DFT results

We ran r2SCAN on ZnTiAs2O6 (Cm) and found that its ΔE_hull is 76 meV/atom, its cohesive energy of the solid is 4.80 eV per atom and its D_calc is 4.37 g/cm^3. When antifluorite Mg2C is calculated with r2SCAN, the ΔE_hull is 161 meV/atom, the cohesive energy of the solid is 3.52 eV per atom and the D_calc is 2.53 g/cm^3. In the lab, it shows a density of 2.503 g/cm³ (cubic). When KLi2TlF6 (R3) is calculated with r2SCAN, the ΔE_hull is 54 meV/atom, the cohesive energy of the solid is 3.80 eV per atom, the D_calc is 4.87 g/cm^3 and the formation energy per atom including spin-orbit coupling is -2.652 eV per atom. When KBaFeO3 (Cmce) is calculated with r2SCAN+U, the ΔE_hull is 0.0 meV/atom and the D_calc is 4.33 g/cm^3.